First-principles data

NaTaB2O6 in R-3 / DFT (r2SCAN) / nearest-neighbour bond length d(B–O): 1.37 Å / nearest-neighbour bond length d(Ta–O): 1.98 Å / nearest-neighbour bond length d(Na–O): 2.48 Å
amorphous 66.7Ta2O5-33.3GeO2 (mol%) / r2SCAN+rVV10 (remark: a learned potential made the glass) / optical relative permittivity ε_opt: 3.97 / static dielectric constant ε_0: 17.7
TaS in Pnma, no spin / vdW-DF3-opt2 / mass per unit volume: 11.33 g/cm3 / DOS at E_F: 0.641 per eV per atom; vs experiment: TaS (phase not stated): density 9.2 g/cm³
Cd2SrBa in R3m, same cell size and shape as BaSrZn2 / SOGGA / density of states within about 0.2 eV of the Fermi energy: 1.055 states/eV per atom / average electron speed at the Fermi level: 2.609 10⁵ m/s
Ba2ZnN2 in I4/mmm, Li on Zn's site / r2SCAN with HSE06 band edges / number of unpaired spins in charge state 0: 1 / number of unpaired spins in charge state -1: 0.00
Ta2Se2S in P2_1/m / DFT (r2SCAN) / stiffness matrix element C44: 68.6 GPa / stiffness matrix element C55: 56.2 GPa / stiffness matrix element C66: 47.1 GPa / stiffness matrix element C15: 13.9 GPa / stiffness matrix element C25: 11.0 GPa / stiffness matrix element C35: 23.7 GPa
Be2PN3 in Cmc2_1 / Slack's formula on r2SCAN's elastic constants / κ_lat at 300 K from Slack's equation: 95.9 W/mK
BiCo2Hf in P3 / r2SCAN+rVV10 / volume per atom: 17.3 Å3/atom
Ca4FeNi2C5 in C2/m, +1.5% biaxial strain in the (001) plane / MACE-MPA-0 (machine-learned potential) (remark: not the ground state) / volume per atom: 16.0 Å3/atom
PtK2F8 in C2/m / hybrid DFT (HSE06) / max. abs. magnetic moment per F atom (within atomic spheres): 0.48 μB / max. abs. magnetic moment per Pt atom (within atomic spheres): 0.44 μB
Sc2BeS4 in Fd-3m / hybrid DFT (HSE06) / calculated energy gap: 1.44 eV
InIr2Nb2Sb in I-42d / r2SCAN with spin–orbit coupling (remark: The undoped crystal's own electrons and holes change the coefficient by 10 μV/K or more up to 10¹⁸ per cm³ at 600 K and up to 10¹⁹ at 900 K, and the second set's often at heavier doping and lower temperature too. Those values, of which some even have their sign reversed, hang on the gap, and on giving electrons and holes the same relaxation time. HSE06 gives these bands a gap of 1.00 eV) / thermoelectric power of the undoped crystal parallel to the a axis at 300 K: -51 μV/K / thermoelectric power of the undoped crystal parallel to the a axis at 600 K: -23 μV/K / thermoelectric power of the undoped crystal parallel to the a axis at 900 K: -62 μV/K / thermopower S (undoped, c direction, 300 K): -466 μV/K / thermopower S (undoped, c direction, 600 K): -320 μV/K / thermopower S (undoped, c direction, 900 K): -254 μV/K
Sr2P2S6 in P2_1/c, (100) surface, terminated by S over S and Sr / DFT (r2SCAN) / calculated surface gap: 3.44 eV
V2MoMn3B4 in Amm2 / DFT (r2SCAN) / volume per atom: 9.7 Å3/atom
Pt2SrB in P6_222 / DFT (r2SCAN) / stiffness matrix element C11: 178 GPa / stiffness matrix element C12: 86.4 GPa / stiffness matrix element C13: 104 GPa / stiffness matrix element C33: 167 GPa / stiffness matrix element C44: 43.7 GPa
magnesia (MgO) in Fm-3m, Ga-for-Mg substitution paired with a B-for-Mg substitution / DFT (r2SCAN) (remark: B_Mg–Ga_Mg(-2) has rearranged away from the named sites) / E_bind (isolated defects minus complex) for B(Mg)[-] + Ga(Mg)[-] -> (B(Mg)–Ga(Mg))[2-]: 1.47 eV
EuPSe3 in P2_1/c / r2SCAN+rVV10 / m(Eu): 6.87 μB
LiBaSr3B3N6 in R-3m / AK13 / directionally averaged hole effective mass (harmonic mean): 0.974 m₀
Sr2O2F2 in C2/m / DFT (r2SCAN) / formation enthalpy: -3.15 eV atom⁻¹
bilayer with BiClTe on top of GeS / HSE06 with r2SCAN's spin-orbit shift / calculated band gap of GeS: 2.38 eV / calculated band gap of BiClTe: 1.54 eV
GaMg3As3 in Pnma / DFT (r2SCAN) / splitting of the top two valence bands: 0.00 eV
BaPt2Al2 in I4/mmm / SevenNet-0 (machine-learned potential) / volume per atom: 21.3 Å3/atom
TlK2Cl3 in Immm / DFT (r2SCAN) (remark: doubtful) / electron effective mass: 1.09 m₀
Ti3C2N in P-3m1, uniaxial strain ∥ [1-100]: +1.6% / DFT-PBEsol / lowest zone-center optical phonon frequency (negative if imaginary): 186.3 cm^-1
AgMg5Se6 in C2/m / DFT (r2SCAN) / Ag-4d N(E_F) per eV per Ag atom: 0.76 / Se-4p N(E_F) per eV per Se atom: 0.71
Mg3Si6P8 in P4_332, vacant Mg site, Wyckoff position 8c at (0.49, 0.49, 0.49), growth conditions giving the defect its lowest formation energy / r2SCAN with HSE06 band edges (remark: further charges may be stable) / defect formation energy at the valence band maximum (q = -2): 4.85 eV
CaSr2Te3 in Immm / r2SCAN+rVV10 / bulk modulus K: 38 GPa
rock-salt AgF in Fm-3m, (001) surface, 4.9 Å film / DFT-PBEsol / surface ionization potential (IP): 5.84 eV
PrP3O9·3H2O in P-6 / DFT (r2SCAN) / K/μ: 1.95 / speed of longitudinal sound waves: 4.97 km/s / transverse sound velocity: 2.74 km/s / average sound speed v_avg: 3.05 km/s / θ_Debye: 412 K / minimum lattice thermal conductivity: 1.2 W/mK
AlRbTe2 in I4/mcm / r2SCAN+rVV10 / magnitude of e²qQ/h at the Al site: 2.00 MHz / highest nuclear quadrupole resonance frequency of aluminum: 0.600 MHz / electric field gradient V_zz at Te: -26.9 ×10²¹ V/m² / EFG asymmetry parameter η at the Te site: 0.69
amorphous 47La2O3-34.8SiO2-13.6HfO2-4.5Al2O3 (mol%) / r2SCAN+rVV10 (remark: a learned potential made the glass) / Born effective charge averaged over Al atoms: 2.69 e / Born effective charge averaged over Hf atoms: 4.58 e / Born effective charge averaged over La atoms: 4.07 e / Born effective charge averaged over O atoms: -2.29 e / Born effective charge averaged over Si atoms: 3.17 e
CaZn2Sb2 in P-3m1, La on Ca's site / hybrid DFT (HSE06) (remark: further charges may be stable) / (+/0) defect level above the top of the valence band: 0.50 eV / (+/0) defect level below the bottom of the conduction band: 0.00 eV